compound & symmetry & functional & remark & result \\
\hline
Li4PaO5 & I4/m & r2SCAN & - & volume magnetization μ$_{0M}$ 0.11 T; spin polarization of the density of states at the Fermi level -97 % \\
Li$_4$HP$_5$O$_{15}$ & P$\bar{1}$ & r2SCAN & - & K/G 1.53; longitudinal elastic wave velocity (v$_l$) 6.04 km/s; sound velocity v$_T$ (shear mode) 3.57 km/s; Debye-averaged speed of sound 3.95 km/s; Debye temp. 539 K; minimum phonon thermal conductivity 1.5 W/(m K) \\
HfPd$_{12}$Au$_6$ & R$\bar{3}$ & r2SCAN & - & worst-axis resistivity scaling figure of merit ρ$_0$ × λ 27.6 ×10⁻¹⁶ Ω m² \\
NH$_4$(HF)$_7$F & P2$_1$/c & HSE06 & - & calculated band gap 9.98 eV \\
Pd$_2$PtTe$_3$Se$_3$ & R3 & WC & - & V/N 21.6 Å3/atom \\
V3F10 & Pmma & r2SCAN+U & - & mean Bader atomic volume of vanadium 7.2 Å^3; mean Bader atomic volume of fluorine 13.2 Å^3 \\
Mg2TaVO6 & P21/m & HSE06 & - & calculated smallest direct band-gap energy E$_g$,dir 2.92 eV; bandgap calculated with spin–orbit coupling (SOC) 2.88 eV \\
Fe$_2$HfGe & Fm$\bar{3}$m & r2SCAN & - & one-dimensional r.m.s. amplitude of vibration of iron atoms at 0 K 0.037 Å; one-dimensional r.m.s. amplitude of vibration of hafnium atoms at 0 K 0.026 Å; one-dimensional r.m.s. amplitude of vibration of germanium atoms at 0 K 0.036 Å \\
P$\bar{6}$m2 tungsten mononitride (0001) grown on Fm$\bar{3}$m rubidium telluride (111) & - & r2SCAN+rVV10 & this method failed a lab check: work of separation & interface separation energy 0.703 J/m^2 \\
Ag$_3$GeP$_7$ & P2$_1$/m & r2SCAN & - & r.m.s. amplitude of vibration of silver parallel to the a axis at 298 K 0.104 Å; √⟨u_b²⟩ of Ag at 298 K 0.118 Å; √⟨u_c²⟩ of Ag at 298 K 0.104 Å; r.m.s. amplitude of vibration of germanium parallel to the a axis at 298 K 0.089 Å; √⟨u_b²⟩ of Ge at 298 K 0.089 Å; √⟨u_c²⟩ of Ge at 298 K 0.087 Å \\
RbInW$_2$O$_8$ & P$\bar{3}$m1 & r2SCAN & - & K/G 1.75; longitudinal elastic wave velocity (v$_l$) 3.33 km/s; sound velocity v$_T$ (shear mode) 1.90 km/s; Debye-averaged speed of sound 2.11 km/s; Debye temp. 236 K; minimum phonon thermal conductivity 0.56 W/(m K) \\
TaNbSe4 & C2/m & r2SCAN+rVV10 & - & mean Bader effective charge Q$_B$ of Ta 1.72 e; mean Bader effective charge Q$_B$ of Nb 1.58 e; mean Bader effective charge Q$_B$ of Se -0.83 e \\
Rb3TlO3 & P21/c & r2SCAN shifted to the HSE06 gap & - & direct optical absorption onset E$_{onset}$ at 1 μm⁻¹ 2.94 eV; calculated optical absorption onset relative to E$_g$ 0.09 eV; direct optical absorption onset E$_{onset}$ at 10 μm⁻¹ 3.38 eV; direct contribution to the absorption coefficient at 589 nm 0.00 per μm; maximum theoretical PV efficiency for a 0.5-micrometer-thick absorber (direct absorption only) 5.4 % \\
Sb$_4$SiTe$_7$ & P$\bar{3}$m1 & r2SCAN + spin-orbit coupling & The undoped crystal's own electrons and holes change the coefficient by 10 μV/K or more up to 10¹⁸ per cm³ at 300 K, up to 10¹⁹ at 600 K and up to 10²⁰ at 900 K, and the second set's often at heavier doping and lower temperature too. Those values hang on the gap, and on giving electrons and holes the same relaxation time. r2SCAN usually makes a gap too narrow. HSE06 gives these bands a gap of 0.08 eV & intrinsic σ/τ along the a axis at room temperature 0.69 ×10¹⁸ per Ω m s; intrinsic σ/τ along the a axis at 600 K 2.8 ×10¹⁸ per Ω m s \\
LaZnBi$_2$ & P4/nmm & r2SCAN+rVV10 & - & Fermi-level density of states 0.38 per eV per atom \\
P-3m1 CaZn2As2(0001) on F-43m InP(111)B & - & r2SCAN+rVV10 with HSE06 band edges & - & valence band discontinuity ΔE$_v$ (positive if higher in the film) 0.229 eV; conduction band discontinuity ΔE$_c$ (positive if higher in the film) 0.0609 eV \\